Simulation summary

Within r²SCAN, V2Mo8Al (C2/m) is found to have an intensity reflection coefficient at 450 nm of 58 %, an intensity reflection coefficient at 550 nm of 60 %, an intensity reflection coefficient at 633 nm of 63 % and an intensity reflection coefficient at 650 nm of 64 %.
Within r²SCAN+rVV10, SrAuSb (P-6m2) is found to have an intensity reflection coefficient at 450 nm of 46 %, an intensity reflection coefficient at 550 nm of 45 %, an intensity reflection coefficient at 633 nm of 43 % and an intensity reflection coefficient at 650 nm of 42 %.
Within r²SCAN, CaFe2Ga2C (P4/mmm) is found to have an intensity reflection coefficient at 450 nm of 49 %, an intensity reflection coefficient at 550 nm of 44 %, an intensity reflection coefficient at 633 nm of 44 % and an intensity reflection coefficient at 650 nm of 44 %.
Within r²SCAN, Fe2AlGe (P4/mmm) is found to have an intensity reflection coefficient at 450 nm of 43 %, an intensity reflection coefficient at 550 nm of 45 %, an intensity reflection coefficient at 633 nm of 51 % and an intensity reflection coefficient at 650 nm of 52 %.
Within r²SCAN, MgRh4Zn3 (R-3m) is found to have an intensity reflection coefficient at 450 nm of 51 %, an intensity reflection coefficient at 550 nm of 45 %, an intensity reflection coefficient at 633 nm of 48 % and an intensity reflection coefficient at 650 nm of 50 %.
Within r²SCAN, La3Ag2Ga9 (Immm) is found to have an intensity reflection coefficient at 450 nm of 60 %, an intensity reflection coefficient at 550 nm of 61 %, an intensity reflection coefficient at 633 nm of 60 % and an intensity reflection coefficient at 650 nm of 60 %.
SmPtAs (P6_3/mmc) was studied in r²SCAN, where its intensity reflection coefficient at 450 nm equals 40 %, its intensity reflection coefficient at 550 nm equals 45 %, its intensity reflection coefficient at 633 nm equals 45 % and its intensity reflection coefficient at 650 nm equals 46 %.
La2PdIn (P4/mmm) was studied in r²SCAN, where its intensity reflection coefficient at 450 nm equals 52 %, its intensity reflection coefficient at 550 nm equals 55 %, its intensity reflection coefficient at 633 nm equals 58 % and its intensity reflection coefficient at 650 nm equals 57 %.
Y2Sc3Pd4Si6 (Immm) was studied in r²SCAN, where its intensity reflection coefficient at 450 nm equals 47 %, its intensity reflection coefficient at 550 nm equals 48 %, its intensity reflection coefficient at 633 nm equals 48 % and its intensity reflection coefficient at 650 nm equals 48 %.
MgZr2TiN (P4/mmm) was studied in r²SCAN, where its intensity reflection coefficient at 450 nm equals 50 %, its intensity reflection coefficient at 550 nm equals 49 %, its intensity reflection coefficient at 633 nm equals 49 % and its intensity reflection coefficient at 650 nm equals 50 %.
EuRu2As2 (I4/mmm) was studied in r²SCAN, where its intensity reflection coefficient at 450 nm equals 47 %, its intensity reflection coefficient at 550 nm equals 45 %, its intensity reflection coefficient at 633 nm equals 45 % and its intensity reflection coefficient at 650 nm equals 45 %.
Within r²SCAN, K2PtNpO6 (I4/mmm) is found to have an intensity reflection coefficient at 450 nm of 21 %, an intensity reflection coefficient at 550 nm of 29 %, an intensity reflection coefficient at 633 nm of 25 % and an intensity reflection coefficient at 650 nm of 22 %.
Within r²SCAN, SrMg9Al2 (I4_1/amd) is found to have an intensity reflection coefficient at 450 nm of 82 %, an intensity reflection coefficient at 550 nm of 80 %, an intensity reflection coefficient at 633 nm of 78 % and an intensity reflection coefficient at 650 nm of 78 %.
Ti4Ga5Al (P4/m) was studied in r²SCAN, where its intensity reflection coefficient at 450 nm equals 49 %, its intensity reflection coefficient at 550 nm equals 49 %, its intensity reflection coefficient at 633 nm equals 52 % and its intensity reflection coefficient at 650 nm equals 52 %.
Mo2GaC MAX phase (P6_3/mmc) was studied in r²SCAN, where its intensity reflection coefficient at 450 nm equals 44 %, its intensity reflection coefficient at 550 nm equals 41 %, its intensity reflection coefficient at 633 nm equals 58 % and its intensity reflection coefficient at 650 nm equals 60 %.
BaZnInSn2 (I-4m2) was studied in r²SCAN, where its intensity reflection coefficient at 450 nm equals 62 %, its intensity reflection coefficient at 550 nm equals 63 %, its intensity reflection coefficient at 633 nm equals 62 % and its intensity reflection coefficient at 650 nm equals 61 %.
Within r²SCAN, Sr2MgAu3Sn4 (P-4m2) is found to have an intensity reflection coefficient at 450 nm of 48 %, an intensity reflection coefficient at 550 nm of 48 %, an intensity reflection coefficient at 633 nm of 48 % and an intensity reflection coefficient at 650 nm of 48 %.
CaF (P4/nmm) was studied in r²SCAN+rVV10, where its intensity reflection coefficient at 450 nm equals 24 %, its intensity reflection coefficient at 550 nm equals 54 %, its intensity reflection coefficient at 633 nm equals 62 % and its intensity reflection coefficient at 650 nm equals 63 %.
Sn4SbTe2Se (P2/m) was studied in r²SCAN+rVV10, where its intensity reflection coefficient at 450 nm equals 72 %, its intensity reflection coefficient at 550 nm equals 71 %, its intensity reflection coefficient at 633 nm equals 73 % and its intensity reflection coefficient at 650 nm equals 73 %.
CaPtP (I4_1md) was studied in r²SCAN, where its intensity reflection coefficient at 450 nm equals 37 %, its intensity reflection coefficient at 550 nm equals 45 %, its intensity reflection coefficient at 633 nm equals 39 % and its intensity reflection coefficient at 650 nm equals 38 %.
Within r²SCAN+rVV10, CdBiSb (P1) is found to have an intensity reflection coefficient at 450 nm of 73 %, an intensity reflection coefficient at 550 nm of 73 %, an intensity reflection coefficient at 633 nm of 75 % and an intensity reflection coefficient at 650 nm of 75 %.
Ta2NbW5 (I4/mmm) was studied in r²SCAN, where its intensity reflection coefficient at 450 nm equals 52 %, its intensity reflection coefficient at 550 nm equals 51 %, its intensity reflection coefficient at 633 nm equals 59 % and its intensity reflection coefficient at 650 nm equals 61 %.
Within r²SCAN+rVV10, BiSbTe2 (P3m1) is found to have an intensity reflection coefficient at 450 nm of 65 %, an intensity reflection coefficient at 550 nm of 64 %, an intensity reflection coefficient at 633 nm of 63 % and an intensity reflection coefficient at 650 nm of 62 %.
Within r²SCAN, Ca2Ir4AlGe3 (P-4m2) is found to have an intensity reflection coefficient at 450 nm of 52 %, an intensity reflection coefficient at 550 nm of 50 %, an intensity reflection coefficient at 633 nm of 56 % and an intensity reflection coefficient at 650 nm of 56 %.
Within r²SCAN, Ti3Nb3GeSi2 (P-62m) is found to have an intensity reflection coefficient at 450 nm of 41 %, an intensity reflection coefficient at 550 nm of 60 %, an intensity reflection coefficient at 633 nm of 62 % and an intensity reflection coefficient at 650 nm of 62 %.
A15 V3Pd (Pm-3n) was studied in r²SCAN, where its intensity reflection coefficient at 450 nm equals 59 %, its intensity reflection coefficient at 550 nm equals 67 %, its intensity reflection coefficient at 633 nm equals 69 % and its intensity reflection coefficient at 650 nm equals 69 %.
Within r²SCAN, YNi4Rh (Cmmm) is found to have an intensity reflection coefficient at 450 nm of 59 %, an intensity reflection coefficient at 550 nm of 62 %, an intensity reflection coefficient at 633 nm of 64 % and an intensity reflection coefficient at 650 nm of 64 %.
Hf5ZrN5 (C2/m) was studied in r²SCAN, where its intensity reflection coefficient at 450 nm equals 55 %, its intensity reflection coefficient at 550 nm equals 63 %, its intensity reflection coefficient at 633 nm equals 64 % and its intensity reflection coefficient at 650 nm equals 64 %.
Within r²SCAN, Ni3Ge (P63/mmc) is found to have an intensity reflection coefficient at 450 nm of 52 %, an intensity reflection coefficient at 550 nm of 60 %, an intensity reflection coefficient at 633 nm of 60 % and an intensity reflection coefficient at 650 nm of 62 %.
Within r²SCAN, Cu5Zn2Ge (I4/mmm) is found to have an intensity reflection coefficient at 450 nm of 52 %, an intensity reflection coefficient at 550 nm of 70 %, an intensity reflection coefficient at 633 nm of 72 % and an intensity reflection coefficient at 650 nm of 72 %.
MgPtZn2 (Fm-3m) was studied in r²SCAN, where its intensity reflection coefficient at 450 nm equals 32 %, its intensity reflection coefficient at 550 nm equals 71 %, its intensity reflection coefficient at 633 nm equals 88 % and its intensity reflection coefficient at 650 nm equals 89 %.
Y3Te2S2 (C2/m) was studied in r²SCAN+rVV10, where its intensity reflection coefficient at 450 nm equals 26 %, its intensity reflection coefficient at 550 nm equals 25 %, its intensity reflection coefficient at 633 nm equals 18 % and its intensity reflection coefficient at 650 nm equals 17 %.